Calculated properties

Formula & Symmetry & Case & Theory & Result & measured \\
\hline
ilmenite-type manganese metastannate & - & - & r2SCAN+U & incompressibility 159 GPa & MnSnO3 (perovskite, Pnma): bulk modulus 196 GPa (powder, isothermal, high-pressure phase, extrapolated to zero pressure, K' assumed 4, diamond anvil cell XRD) \\
ordered InI$_{0.75}$Br$_{0.25}$ & P2/c & - & r2SCAN+rVV10 & ΔE$_{hull}$ 35 meV per atom; cohesion energy 2.59 eV/atom; crystallographic density D$_x$ 5.30 g/cc; spin-orbit-corrected formation energy per atom -0.527 eV/atom & - \\
Bi3 La6 Se1 Te2 & C2/m & - & r2SCAN+rVV10 & elastic tensor component C$_{11}$ 137 GPa; elastic tensor component C$_{12}$ 17.1 GPa; elastic tensor component C$_{13}$ 21.1 GPa; elastic tensor component C$_{22}$ 99.4 GPa; elastic tensor component C$_{23}$ 59.8 GPa; elastic tensor component C$_{33}$ 94.0 GPa & - \\
1T-VSeS & - & - & r2SCAN + spin-orbit coupling & m$_L$(V) with spins along the c direction -0.017 Bohr magnetons; m$_L$(S) with spins along the c direction -0.001 Bohr magnetons; V orbital moment for magnetization along the a axis -0.021 Bohr magnetons; S orbital moment for magnetization along the a axis 0.002 Bohr magnetons & - \\
Ba5 O15 Ti2 W2 & P$\bar{3}$m1 & - & HSE06 & calculated energy gap 3.7 eV & - \\
Ag3 Cl6 Cs2 Tl1 & P4/mmm & - & r2SCAN+rVV10 & ΔE$_{hull}$ 83 meV per atom; cohesion energy 3.02 eV/atom; crystallographic density D$_x$ 4.29 g/cc; spin-orbit-corrected formation energy per atom -1.228 eV/atom & - \\
Pd2 Sc2 Sn1 & R$\bar{3}$m & - & r2SCAN & magnitude of the Pd quadrupole coupling constant 72.6 MHz; highest pure quadrupole resonance frequency of palladium 21.8 MHz; principal component of the electric field gradient at the tin site -4.93 ×10²¹ V/m²; EFG asymmetry parameter η at the Sn site 0.00 & - \\
RbZnBe3F9 & P-6c2 & F vacancy, site 12l at 0.08 0.42 0.12 & r2SCAN with HSE06 band edges & unpaired electron number in the q = +1 state 0.00; unpaired electron number in the q = 0 state 1; unpaired electron number in the q = -1 state 0.00 & - \\
Ir3 Ru1 (11$\bar{2}$0) surface & R$\bar{3}$m & d$_{slab}$ = 12.1 Å & BLYP & vacuum work function 4.2 eV & - \\
RbAg2SbS4 & P3221 & - & r2SCAN+rVV10 & principal component of the electric field gradient at the rubidium site 2.13 ×10²¹ V/m²; EFG asymmetry parameter η at the Rb site 0.10; magnitude of the Rb quadrupole coupling constant 6.89 MHz; highest pure quadrupole resonance frequency of rubidium 3.45 MHz; principal component of the electric field gradient at the silver site -9.91 ×10²¹ V/m²; EFG asymmetry parameter η at the Ag site 0.41 & - \\
Cu2 Ga2 La1 Mg1 & P$\bar{3}$m1 & - & r2SCAN & mean Bader effective charge Q$_B$ of La 1.48 e; mean Bader effective charge Q$_B$ of Mg 1.58 e; mean Bader effective charge Q$_B$ of Cu -0.83 e; mean Bader effective charge Q$_B$ of Ga -0.70 e & - \\
La2 Pd1 Rh2 (1 0 0) surface & P4/mbm & d$_{slab}$ = 3.7 Å & SevenNet-l3i5 (machine-learned potential) & surface energy 0.9 J/m2 & - \\
Ac1 Ge1 Ni2 & R$\bar{3}$m & - & r2SCAN & V/N 19 Å³ per atom & - \\
Bi1 La3 O7 & Cmcm & electron transport & r2SCAN + spin-orbit coupling & S (900 K, doping 1e+18 cm⁻³) -607 μV K⁻¹; S (900 K, doping 1e+19 cm⁻³) -410 μV K⁻¹; S (900 K, doping 1e+20 cm⁻³) -220 μV K⁻¹; S (900 K, doping 1e+21 cm⁻³) -71 μV K⁻¹ & - \\
ordered CuAlSe$_{1.75}$S$_{0.25}$ & Imm2 & - & HSE06 & calculated E$_g$^dir 2.003 eV & - \\
Ge3 V1 Y1 & P6$_3$/mmc & - & r2SCAN & principal component of the electric field gradient at the yttrium site -0.21 ×10²¹ V/m²; EFG asymmetry parameter η at the Y site 0.00; principal component of the electric field gradient at the vanadium site -1.60 ×10²¹ V/m²; EFG asymmetry parameter η at the V site 0.00; magnitude of the V quadrupole coupling constant 2.01 MHz; highest pure quadrupole resonance frequency of vanadium 0.432 MHz & - \\